* HgF2 (space group P4/nmm, #129): r2SCAN+D4 mass per unit volume 9.89 g/cm³, energy above the convex hull of competing phases 28 meV atom⁻¹
* Al2RuCo (space group P4/mmm, #123): PBEsol mass per unit volume 7.210 g/cm³, average distance from each atom to its closest neighbor 2.520 Å, average bond length from Ru to its 8 closest atoms 2.520 Å, average bond length from Co to its 8 closest atoms 2.520 Å
* YIr2Be2 (space group I4/mmm): r²SCAN mass per unit volume 10.81 g/cm³, cohesive energy (E_coh) 5.94 eV atom⁻¹, DOS at E_F 0.27 per eV per atom
* AlAuLi (space group P6_3/mmc, #194): r²SCAN mass per unit volume 8.15 g/cm³, energy above the convex hull of competing phases -6 meV atom⁻¹, cohesive energy (E_coh) 3.41 eV atom⁻¹, DOS at E_F 0.27 per eV per atom
* AlLi3F6 (space group R-3, #148): r²SCAN mass per unit volume 2.84 g/cm³, cohesive energy (E_coh) 4.81 eV atom⁻¹
* half-Heusler MgLiP (space group F-43m, #216): r²SCAN mass per unit volume 1.93 g/cm³, energy above the convex hull of competing phases -89 meV atom⁻¹, cohesive energy (E_coh) 3.13 eV atom⁻¹
* Ni3Mg2Ge (space group R-3m, #166): r²SCAN mass per unit volume 6.12 g/cm³, energy above the convex hull of competing phases -56 meV atom⁻¹, cohesive energy (E_coh) 3.90 eV atom⁻¹, DOS at E_F 0.38 per eV per atom
* BiBaPo8 (space group I4mm, #107): r2SCAN+rVV10 mass per unit volume 8.72 g/cm³, cohesive energy (E_coh) 2.75 eV atom⁻¹, DOS at E_F 0.395 per eV per atom
* VThB4 (space group Cmmm, #65): r²SCAN mass per unit volume 8.19 g/cm³, cohesive energy (E_coh) 6.61 eV atom⁻¹, DOS at E_F 0.09 per eV per atom
* ZnAgP (space group F-43m, #216): HSE06 mass per unit volume 6.31 g/cm³, energy above the convex hull of competing phases 168 meV atom⁻¹
* Li2AuI3 (space group C222): r2SCAN+rVV10 mass per unit volume 5.01 g/cm³, cohesive energy (E_coh) 2.80 eV atom⁻¹
* ScTlTe2 (space group R-3m, #166): r2SCAN+rVV10 mass per unit volume 6.73 g/cm³, energy above the convex hull of competing phases -57 meV atom⁻¹, cohesive energy (E_coh) 3.97 eV atom⁻¹
* Ni7Nb2Si5 (space group I4/mmm, #139): r²SCAN mass per unit volume 7.23 g/cm³, cohesive energy (E_coh) 5.45 eV atom⁻¹, DOS at E_F 0.56 per eV per atom
* BiCsO2 (space group C2/c, #15): r²SCAN mass per unit volume 6.32 g/cm³, energy above the convex hull of competing phases -16 meV atom⁻¹, cohesive energy (E_coh) 3.62 eV atom⁻¹
* BeK2SiO4 (space group I-4, #82): r²SCAN mass per unit volume 2.98 g/cm³, energy above the convex hull of competing phases -12 meV atom⁻¹, cohesive energy (E_coh) 5.35 eV atom⁻¹
* clinopyroxene CrNaGe2O6: r2SCAN+U mass per unit volume 4.59 g/cm³, energy above the convex hull of competing phases -6 meV atom⁻¹
* KMoCl6 (space group P21/m): r2SCAN+U+rVV10 mass per unit volume 2.58 g/cm³, energy above the convex hull of competing phases 19 meV atom⁻¹
* K3AgO (space group Pm-3m): r²SCAN mass per unit volume 2.70 g/cm³, energy above the convex hull of competing phases 60 meV atom⁻¹, cohesive energy (E_coh) 2.29 eV atom⁻¹
* VO2(B) (space group C2/m, #12): PBE mass per unit volume 4.02 g/cm³, energy above the convex hull of competing phases -21 meV atom⁻¹, cohesive energy (E_coh) 6.25 eV atom⁻¹, DOS at E_F 0.43 per eV per atom; vs observed: density 4.05 g/cm³ (VO2(B)); VO2 (monoclinic, P21/c): cohesive energy 5.9241 eV per atom (0 K)
* Rh2YLaAs2 (space group Imm2, #44), superlattice, 1/1 stacking: r²SCAN mass per unit volume 7.697 g/cm³, average distance from each atom to its closest neighbor 2.652 Å, lattice parameter along the a axis 4.084 Å, b lattice parameter 4.097 Å, c 15.05 Å, average bond length from La to its 12 closest atoms 3.195 Å
* Cr2La2As2O3 (space group I4/mmm, #139): r²SCAN mass per unit volume 6.33 g/cm³, cohesive energy (E_coh) 5.50 eV atom⁻¹
* BOF (space group Pna2_1, #33): r2SCAN+D4 mass per unit volume 2.18 g/cm³
* Fe7ZnO8 (space group P2/c, #13): r2SCAN+U mass per unit volume 5.94 g/cm³, energy above the convex hull of competing phases 32 meV atom⁻¹
* PtBTe3 (space group R-3, #148): r2SCAN+rVV10 mass per unit volume 8.11 g/cm³, energy above the convex hull of competing phases 32 meV atom⁻¹, cohesive energy (E_coh) 4.21 eV atom⁻¹